DFT results

According to r2SCAN, Bi₅Pt₄MgLu₄Li (P3m1, #156) has a total spin moment per formula unit of 0.00 μB.
At the PBE+U level, Al₂Co₂Y₂O₉ (Pbam, #55) shows a total spin moment per formula unit of 0.00 μB.
At the r2SCAN level, CuPrGeH (P3̄m1, #164) (remark: 4f moments left out) shows a total spin moment per formula unit of 0.00 μB.
At the r2SCAN+rVV10 level, Cs2CuSbBr6 (R3m) shows a total spin moment per formula unit of 0.00 μB.
According to r2SCAN, δ-Al₃Ni₂ has a total spin moment per formula unit of 0.00 μB.
At the LDA level, NiMnCoFe₃ (P4mm, #99) (remark: doubtful; another spin order may be lower) shows a total spin moment per formula unit of 3.20 μB.
At the PBE level, Li3Si (P42/mnm) shows a total spin moment per formula unit of 0.00 μB.
At the r2SCAN level, Mn₃SrRb₄F₁₂ (R3̄m, #166) (remark: another spin order may be lower) shows a total spin moment per formula unit of 5.0 μB.
According to r2SCAN, Hf₂Ca₃O₇ (Cmc2₁, #36) has a total spin moment per formula unit of 0.00 μB.
At the SCAN level, pyrite-type RhSe₂ (Pa3̄, #205) shows a total spin moment per formula unit of 0.00 μB.
According to r2SCAN, Ta₄CN₃ (Pm3̄m, #221) has a total spin moment per formula unit of 0.00 μB.
According to r2SCAN, CaEu2V2O8 (R-3m) has a total spin moment per formula unit of 14.00 μB.